crystal  space group  system  functional  result  observed
WYN3  P21/m, #11  hole-type charge carriers  r²SCAN + spin-orbit coupling  Seebeck coefficient at 900 K (doping 1e+18 per cm³) 772 μV/K; Seebeck coefficient at 900 K (doping 1e+19 per cm³) 574 μV/K; Seebeck coefficient at 900 K (doping 1e+20 per cm³) 376 μV/K; Seebeck coefficient at 900 K (doping 1e+21 per cm³) 181 μV/K  -
Ni3Sn-type lanthanum trialuminide  -  -  r²SCAN+D4  lattice constant a 6.704 Å; lattice constant c 4.558 Å  a = 6.667, c = 4.616 Å (Ni3Sn type, X-ray powder diffraction)
Al2CuAsSe2  I-4m2, #119  300 K  r²SCAN  median free path (heat carriers) 91 nm; median speed (heat carriers) 2.5 km/s; median lifetime (heat carriers) 33 ps  -
GaHgNa2F8  Cmmm, #65  -  HSE06  sizes of the largest moments within atomic spheres (Hg) 0.34 μB; sizes of the largest moments within atomic spheres (F) 0.17 μB  -
Hf4TaRu5  P4/mmm  -  r²SCAN  shear modulus 99 GPa; Young's modulus 259 GPa  -
BiRuSc2  P4/mmm, #123  -  r²SCAN  unscreened plasma energy of free electrons 4.90 eV; least unscreened plasma energy over polarisations 3.18 eV; lowest plasmon 12.48 eV; plasmonic quality −ε1/ε2 at 633 nm 0.04; sunlight absorbed by an opaque piece 41 %; daylight through a 10 nm film 23 %  -
Sn3AgK3Se8  P4/nbm, #125  -  r²SCAN+rVV10  bulk over shear modulus 1.79; longitudinal sound speed 2.92 km/s; transverse sound speed 1.65 km/s; mean sound speed 1.84 km/s; Debye temperature 178 K; minimum lattice thermal conductivity 0.37 W/(m K)  -
InIrGd  P31m, #157  manganese at the iridium position (Mn_Ir) (next to 6 Gd and 3 In), sublattice concentration 1/9  PBEsol+DMFT  largest lasting moment of a d shell in the paramagnet 3.445 μB; largest instantaneous moment of a d shell 3.594 μB  -